DFT results

## cubic Bi$_{2}$MgS$_{4}$ in No. 227, hydrogen interstitial
r2SCAN+rVV10, against HSE06's band edges results
min(E$_{T}$ − E$_{V}$, E$_{C}$ − E$_{T}$) for the deepest defect level: 0.50 eV
E$_{C}$ − E$_{D}$: 0.50 eV
acceptor ionization energy: 1.78 eV
formation energy of H_i⁺ at the VBM: -0.06 eV